Within r²SCAN with HSE06 band edges, a Si vacancy defect (VSi) in ordered Ge0.25Si0.75 (space group P-4m2) (multiplicity 1, Wyckoff letter c, fractional position 0.5, 0.5, 0.5) (remark: further charges may be stable) is found to have a number of singly occupied orbitals in the 0 charge state of 0.00 and a number of singly occupied orbitals in the -1 charge state of 1.
MgAgAuAl (space group F-43m) was studied in r²SCAN, where its DOS at E_F with SOC equals 0.22 per eV per atom.
Y2RuF2 (space group I4/mmm) was studied in r²SCAN, where its real part ε_1 of the complex permittivity for 633 nm light equals 4.6 and its imaginary relative permittivity (2nk) at 633 nm equals 11.
A Sn atom occupying an In lattice site (SnIn) in AgZnInTe3 (space group Cm) (in the growth limit that most favours this defect) was studied in r²SCAN+rVV10 with HSE06 band edges, where its E_form at the VBM (q = +1) equals 0.24 eV, its E_form at the VBM (q = 0) equals 0.89 eV and its E_form at the VBM (q = -1) equals 1.74 eV.
Mn4Fe2Si3Ge3 (space group Imm2) was studied in HSE06, where its calculated energy band gap equals 0.0 eV.
RbPt2S3 (space group P-3m1) was studied in r²SCAN with spin–orbit coupling, where its spin splitting of the valence band equals 0.00 meV, its α (VB spin splitting) equals 0.00 eV Å, its energy separation of the spin-split conduction bands equals 0.00 meV and its conduction-band spin-splitting coefficient α equals 0.00 eV Å.
FeTaO4 (space group Pnc2) was studied in r²SCAN+U, where its magnetization M equals 0.0 μB/atom.
Within HSE06, Ba2CdWO6 (space group I4/m) is found to have a calculated E_g^dir of 4.740 eV.
Experiment gives CdPo (F-43m) a density of 7.2 g/cm³ (sphalerite). CdPo (space group F-43m) was studied in HSE06+D3, where its calculated lowest direct bandgap equals 0.27 eV, its calculated band gap with SOC equals 0.00 eV, its mass per unit volume equals 7.34 g cm⁻³ and its decomposition energy (negative if stable) equals -139 meV atom⁻¹.
Holes in the valence band of Mg2ZnWN4 (space group I-42m) was studied in HSE06 with spin–orbit coupling, where its thermoelectric power (TEP) at 300 K with doping of 1e+18 per cubic centimetre equals 677 μV K⁻¹, its thermoelectric power (TEP) at 300 K with doping of 1e+19 per cubic centimetre equals 479 μV K⁻¹, its thermoelectric power (TEP) at 300 K with doping of 1e+20 per cubic centimetre equals 289 μV K⁻¹ and its thermoelectric power (TEP) at 300 K with doping of 1e+21 per cubic centimetre equals 122 μV K⁻¹.
Within r²SCAN+rVV10, Ho(0001) [P63/mmc]/GaN(10-10) [P63mc] is found to have a minimum interfacial distance of 2.40 angstrom and a dipole-induced potential shift at the interface of -0.330 eV.
CrC (space group Fm-3m) was studied in PBEsol, where its magnetization M equals 0.3 μB/atom.
YAuSb2 (space group P4/nmm) was studied in r²SCAN, where its mean atomic volume equals 24 A^3/atom.
Within r²SCAN, La2PdAu3 (space group Pmm2) (remark: elastically unstable) is found to have a mass per unit volume of 11.2 g cm⁻³.
V3W3Al2 (space group R32) was studied in r²SCAN, where its unscreened free-electron (Drude) plasma energy equals 2.54 eV, its lowest volume plasmon energy E_p equals 21.18 eV, its solar absorptance of an opaque sample equals 39 %, its visible transmittance T_vis at a film thickness of 10 nm equals 15 %, its bandwidth of hyperbolic dispersion equals 0.00 eV and its average interband ε₂ between 800 and 2500 nm equals 48.
Within r²SCAN+U, CrVO3 (space group R3c) (remark: the magnetic order is undecided) is found to have a magnetization M of 0.0 μB/atom.
the (010) Cu2HgSnTe2S2 surface (space group Fmm2) was studied in r²SCAN+rVV10, where its E_surf equals 0.4 J/m^2.
Within r²SCAN+rVV10, RaYAgTe3 (space group Cmcm) is found to have an average Ag Bader charge of 0.00 e, an average Ra Bader charge of 1.45 e, an average Y Bader charge of 1.88 e and an average Te Bader charge of -1.11 e.
Within r²SCAN with spin–orbit coupling, holes in the valence band of Sr2Hf7O16 (space group R-3) is found to have a thermoelectric power (TEP) at 300 K with doping of 1e+18 per cubic centimetre of 665 μV K⁻¹, a thermoelectric power (TEP) at 300 K with doping of 1e+19 per cubic centimetre of 467 μV K⁻¹, a thermoelectric power (TEP) at 300 K with doping of 1e+20 per cubic centimetre of 270 μV K⁻¹ and a thermoelectric power (TEP) at 300 K with doping of 1e+21 per cubic centimetre of 85 μV K⁻¹.
Within r²SCAN, the (001) GaVO4 surface (space group C2/m) (2 O termination above GaO) is found to have an E_surf of 0.4 J/m^2.
BaPtAsO6 (space group P312) was studied in r²SCAN, where its phonon band centre equals 364 cm^-1, its Debye temperature from the mean lattice vibrational frequency equals 698 K, its maximum phonon gap width Δω_max equals 54 cm^-1, its energy of zero-point lattice vibrations equals 67.7 meV atom⁻¹ and its c_v at 298 K equals 0.335 kJ/(kg K).
Within HSE06, NiSeO2 (space group P1) is found to have a maximum absolute local magnetic moment on Ni (atomic-sphere integration) of 1.64 μ_B.
Within r²SCAN, Y3Sc2Mg2 (space group Cmmm) is found to have a resistivity–mean free path product along the worst axis of 87.6 ×10⁻¹⁶ Ω m².
Conduction-band electrons in TbAgPb (space group P63mc) was studied in HSE06, where its thermoelectric power (TEP) at 900 K with doping of 1e+18 per cubic centimetre equals -28 μV K⁻¹, its thermoelectric power (TEP) at 900 K with doping of 1e+19 per cubic centimetre equals -28 μV K⁻¹, its thermoelectric power (TEP) at 900 K with doping of 1e+20 per cubic centimetre equals -30 μV K⁻¹ and its thermoelectric power (TEP) at 900 K with doping of 1e+21 per cubic centimetre equals -34 μV K⁻¹.